{"compound": "ruthenium phosphide Ru₃P₂", "space_group": "P3̄m1, No. 164", "method": "r2SCAN meta-GGA", "resistivity × MFP, worst axis [×10⁻¹⁶ Ω m²]": 13.3}
{"compound": "monoclinic ZrO2", "space_group": "P21/c", "system": "Ca on Zr's site next to Mg on Zr's site", "method": "HSE06 hybrid DFT", "association energy (isolated defects minus complex) for Fermi level in the middle of the gap [eV]": -0.57, "association energy (isolated defects minus complex) for Fermi level at the conduction band minimum [eV]": -0.57}
{"compound": "barium protactinium bromide Ba₂PaBr₈", "space_group": "C2/m, No. 12", "method": "r2SCAN+rVV10", "ΔE to next VB (same spin) [eV]": 1.92, "depth of the opposite-spin valence-band top below the VBM [eV]": 1.95}
{"compound": "indium hafnium selenide In₂HfSe₃", "space_group": "P2₁/m, No. 11", "system": "sheet, 2 layers thick", "method": "rVV10", "average nearest-neighbor distance [angstrom]": 2.801, "thickness between the outermost atoms [angstrom]": 21.02, "mean layer spacing [angstrom]": 10.68}
{"compound": "La-Pd-Al compound LaPd₈Al₄", "space_group": "I4/mmm, No. 139", "method": "r2SCAN meta-GGA", "ωp [eV]": 4.45, "RMS Fermi velocity [×10⁵ m/s]": 5.27, "figure of merit ρ0λ [×10⁻¹⁶ Ω m²]": 14.4, "lowest Drude plasma frequency [eV]": 4.39, "maximum plasma frequency [eV]": 4.48, "best-axis ρλ [×10⁻¹⁶ Ω m²]": 13.2}
{"compound": "AgMg2GaSe4", "space_group": "I-42m", "method": "r2SCAN meta-GGA", "ΔEf [eV per atom]": -1.0}
{"compound": "La₈As₅P", "space_group": "I4̄, No. 82", "method": "r2SCAN meta-GGA", "lattice parameter a [angstrom]": 9.181, "lattice parameter c [angstrom]": 9.212}
{"compound": "BaSrMgWO₆", "space_group": "F4̄3m, No. 216", "method": "r2SCAN meta-GGA", "atomic volume [Å3/atom]": 13}
{"compound": "film of cubic ZrIr₃(110) on Nowotny–Juza LiZnP(110)", "method": "r2SCAN+rVV10 with HSE06 band edges", "remark": "this method failed a lab check: a barrier's change between two metals on one substrate", "φBn [eV]": 0.95, "φBp [eV]": 0.91}
{"compound": "a-B₀.₄₉Si₀.₃₅C₀.₁₆ (2.464 g/cc)", "method": "r2SCAN+rVV10", "remark": "a learned potential made the glass", "E [GPa]": 208, "mean bond length [angstrom]": 1.931, "formation energy per atom [eV per atom]": 0.306, "p [GPa]": -3.7}
{"compound": "Rb2PbSnO4", "space_group": "Pmn21", "method": "r2SCAN meta-GGA", "r2SCAN gap without SOC [eV]": 2.99}
{"compound": "tungsten tin phosphide W₂SnP", "space_group": "P4mm, No. 99", "method": "HSE06 hybrid DFT", "calculated energy band gap [eV]": 0.0}
{"compound": "C₁₄H₁₆ClNO₂", "space_group": "P2₁, No. 4", "method": "r2SCAN+rVV10 shifted to the HSE06 gap", "long-wavelength index of refraction": 1.70, "ion-clamped dielectric constant": 2.87, "refractive index at a wavelength of 589 nm": 1.72, "double refraction at long wavelengths": 0.130, "birefringence at a wavelength of 589 nm": 0.146, "constringence": 34}
{"compound": "Ta₂WS₄Se₂", "space_group": "P3m1, No. 156", "method": "DFT-LDA", "density of electronic states g(E) within roughly 0.2 eV on either side of the Fermi level [states/eV per atom]": 0.593}
{"compound": "Al₄SnSiTe₂", "space_group": "I4̄, No. 82", "system": "(001)-plane biaxial strain: +2%", "method": "r2SCAN meta-GGA", "calculated energy band gap [eV]": 1.2}
{"compound": "hexagonal CdS(101̄0)/tetragonal LuPO₄(100)", "method": "r2SCAN+rVV10", "work of separation [J m-2]": 0.342, "minimum distance across the interface d_min [angstrom]": 2.39, "interface dipole potential [eV]": 0.688}
{"compound": "hafnium zinc nitride Hf₂ZnN", "space_group": "R3̄m, No. 166", "method": "r2SCAN meta-GGA", "bulk modulus B [GPa]": 154}
{"compound": "orthorhombic SrSn(001)/cubic NbO(110)", "method": "r2SCAN+rVV10", "work of separation [J m-2]": 1.32, "minimum distance across the interface d_min [angstrom]": 2.45, "contact potential [eV]": 0.89}
{"compound": "barium indium rhodium oxide Ba₃InRh₂O₉", "space_group": "P6₃/mmc, No. 194", "method": "r2SCAN meta-GGA", "band gap pressure coefficient [meV/GPa]": 2.7, "calculated band gap volume deformation potential [eV]": -0.34, "d ln M/d ln V": 0.17, "incompressibility K [GPa]": 127}
{"compound": "yttrium platinum phosphide YPtP", "space_group": "P6₃/mmc, No. 194", "method": "r2SCAN meta-GGA", "Fermi-level DOS including spin-orbit effects [per eV per atom]": 0.42, "E_coh (SOC) [eV per atom]": 5.70}
{"compound": "lanthanum scandium rhodium antimonide La₂ScRh₄Sb₃", "space_group": "P4̄m2, No. 115", "method": "r2SCAN meta-GGA", "Vzz(La) [×10²¹ V/m²]": 5.45, "EFG asymmetry (La)": 0.03, "absolute value of the nuclear quadrupole coupling constant of lanthanum [MHz]": 27.2, "highest nuclear quadrupole resonance frequency of lanthanum [MHz]": 5.82, "Vzz(Sc) [×10²¹ V/m²]": 3.41, "EFG asymmetry (Sc)": 0.00}
{"compound": "hexagonal Mg(0001)/rutile-type IrO₂(110), lattice match 3", "method": "r2SCAN+rVV10", "work of separation [J m-2]": 3.42, "minimum distance across the interface d_min [angstrom]": 1.88, "contact potential [eV]": -2.23}
{"compound": "NaNd₃GeS₇", "space_group": "P6₃, No. 173", "system": "300 K", "method": "r2SCAN meta-GGA", "median mean free path of heat-carrying phonons [nm]": 43, "median velocity of the phonons responsible for heat conduction [km s⁻¹]": 2.6, "median relaxation time τ of the heat carriers [ps]": 14}
{"compound": "Be₂TeSe", "space_group": "I4̄2d, No. 122", "system": "Beᵢ, optimal growth conditions for forming the defect", "method": "r2SCAN with HSE06 band edges", "formation energy ΔEf with the Fermi level at the center of the bandgap [eV]": 3.37}